Calculated properties

Ag$_{4}$AlZn$_{2}$ [No. 65] / r2SCAN meta-GGA (remark: metallic, and in good metals electrons carry most of the heat) / bulk over shear modulus 3.14 / longitudinal sound speed 4.05 km/s / transverse sound speed 1.91 km/s / mean sound speed 2.15 km/s / Debye temperature 249 K / minimum lattice thermal conductivity 0.66 W/(m K)